Simulation summary

Ca2AuTe in Cmcm
functional: r2SCAN+rVV10
intensity reflection coefficient at 450 nm: 36 %
intensity reflection coefficient at 550 nm: 31 %
intensity reflection coefficient at 633 nm: 25 %
intensity reflection coefficient at 650 nm: 23 %

Y4GaSe3 in Pm-3m
functional: r2SCAN meta-GGA
intensity reflection coefficient at 450 nm: 35 %
intensity reflection coefficient at 550 nm: 30 %
intensity reflection coefficient at 633 nm: 41 %
intensity reflection coefficient at 650 nm: 43 %

orthorhombic Zn6AgNi5 in Cmmm
functional: r2SCAN meta-GGA
intensity reflection coefficient at 450 nm: 41 %
intensity reflection coefficient at 550 nm: 53 %
intensity reflection coefficient at 633 nm: 60 %
intensity reflection coefficient at 650 nm: 61 %

orthorhombic Al2SrGe2 in Pnma
functional: r2SCAN meta-GGA
intensity reflection coefficient at 450 nm: 57 %
intensity reflection coefficient at 550 nm: 52 %
intensity reflection coefficient at 633 nm: 51 %
intensity reflection coefficient at 650 nm: 50 %

tetragonal NbZr2Si2 in P4/mbm
functional: r2SCAN meta-GGA
intensity reflection coefficient at 450 nm: 46 %
intensity reflection coefficient at 550 nm: 47 %
intensity reflection coefficient at 633 nm: 50 %
intensity reflection coefficient at 650 nm: 50 %

monoclinic Ag2RuMg8 in C2/m
functional: r2SCAN meta-GGA
intensity reflection coefficient at 450 nm: 68 %
intensity reflection coefficient at 550 nm: 67 %
intensity reflection coefficient at 633 nm: 68 %
intensity reflection coefficient at 650 nm: 68 %

Zr5Cd3 in P4/mmm
functional: r2SCAN meta-GGA
intensity reflection coefficient at 450 nm: 51 %
intensity reflection coefficient at 550 nm: 54 %
intensity reflection coefficient at 633 nm: 56 %
intensity reflection coefficient at 650 nm: 57 %

tetragonal Al2GaTi9 in P4/mmm
functional: r2SCAN meta-GGA
intensity reflection coefficient at 450 nm: 54 %
intensity reflection coefficient at 550 nm: 56 %
intensity reflection coefficient at 633 nm: 57 %
intensity reflection coefficient at 650 nm: 56 %

WCoNi2 in I-4m2
functional: r2SCAN meta-GGA
intensity reflection coefficient at 450 nm: 62 %
intensity reflection coefficient at 550 nm: 60 %
intensity reflection coefficient at 633 nm: 59 %
intensity reflection coefficient at 650 nm: 58 %

orthorhombic Ga2Zn2Ag7 in Imm2
functional: r2SCAN meta-GGA
intensity reflection coefficient at 450 nm: 64 %
intensity reflection coefficient at 550 nm: 69 %
intensity reflection coefficient at 633 nm: 78 %
intensity reflection coefficient at 650 nm: 79 %

tetragonal PdRhLaGe2 in P4/nmm
functional: r2SCAN meta-GGA
intensity reflection coefficient at 450 nm: 46 %
intensity reflection coefficient at 550 nm: 49 %
intensity reflection coefficient at 633 nm: 51 %
intensity reflection coefficient at 650 nm: 52 %

Zr8CO3 in C2/m
functional: r2SCAN meta-GGA
intensity reflection coefficient at 450 nm: 44 %
intensity reflection coefficient at 550 nm: 48 %
intensity reflection coefficient at 633 nm: 51 %
intensity reflection coefficient at 650 nm: 51 %

tetragonal AgRuCa2N in P4/mmm
functional: r2SCAN meta-GGA
intensity reflection coefficient at 450 nm: 55 %
intensity reflection coefficient at 550 nm: 55 %
intensity reflection coefficient at 633 nm: 58 %
intensity reflection coefficient at 650 nm: 59 %

monoclinic Sn2MgAgTe4 in P2/m
functional: r2SCAN+rVV10
intensity reflection coefficient at 450 nm: 53 %
intensity reflection coefficient at 550 nm: 44 %
intensity reflection coefficient at 633 nm: 48 %
intensity reflection coefficient at 650 nm: 48 %

monoclinic Zn8Au3La3 in C2/m
functional: r2SCAN meta-GGA
intensity reflection coefficient at 450 nm: 60 %
intensity reflection coefficient at 550 nm: 63 %
intensity reflection coefficient at 633 nm: 62 %
intensity reflection coefficient at 650 nm: 62 %

La3Mg2Zn in P4/mmm
functional: r2SCAN meta-GGA
intensity reflection coefficient at 450 nm: 61 %
intensity reflection coefficient at 550 nm: 58 %
intensity reflection coefficient at 633 nm: 60 %
intensity reflection coefficient at 650 nm: 60 %

rhombohedral Al2Zn15Sr2 in R-3m
functional: r2SCAN meta-GGA
intensity reflection coefficient at 450 nm: 74 %
intensity reflection coefficient at 550 nm: 73 %
intensity reflection coefficient at 633 nm: 70 %
intensity reflection coefficient at 650 nm: 69 %

tetragonal InNi7Sb2 in I4/mmm
functional: r2SCAN meta-GGA
intensity reflection coefficient at 450 nm: 49 %
intensity reflection coefficient at 550 nm: 61 %
intensity reflection coefficient at 633 nm: 66 %
intensity reflection coefficient at 650 nm: 67 %

tetragonal Bi2SnGa2 in I4/mmm
functional: r2SCAN+rVV10
intensity reflection coefficient at 450 nm: 76 %
intensity reflection coefficient at 550 nm: 83 %
intensity reflection coefficient at 633 nm: 83 %
intensity reflection coefficient at 650 nm: 83 %

Sr6Zn5Al in Cmmm
functional: r2SCAN meta-GGA
intensity reflection coefficient at 450 nm: 63 %
intensity reflection coefficient at 550 nm: 62 %
intensity reflection coefficient at 633 nm: 61 %
intensity reflection coefficient at 650 nm: 60 %

orthorhombic AlCuPd2Mg2Y3 in Amm2
functional: r2SCAN meta-GGA
intensity reflection coefficient at 450 nm: 53 %
intensity reflection coefficient at 550 nm: 56 %
intensity reflection coefficient at 633 nm: 59 %
intensity reflection coefficient at 650 nm: 59 %

monoclinic Y2C2Se in C2/c
functional: r2SCAN meta-GGA
intensity reflection coefficient at 450 nm: 30 %
intensity reflection coefficient at 550 nm: 36 %
intensity reflection coefficient at 633 nm: 47 %
intensity reflection coefficient at 650 nm: 48 %

cubic PdRhCr4 in F-43m
functional: r2SCAN meta-GGA
intensity reflection coefficient at 450 nm: 57 %
intensity reflection coefficient at 550 nm: 59 %
intensity reflection coefficient at 633 nm: 59 %
intensity reflection coefficient at 650 nm: 59 %

orthorhombic Sn4Ag4Sr3 in Immm
functional: r2SCAN meta-GGA
intensity reflection coefficient at 450 nm: 41 %
intensity reflection coefficient at 550 nm: 45 %
intensity reflection coefficient at 633 nm: 46 %
intensity reflection coefficient at 650 nm: 45 %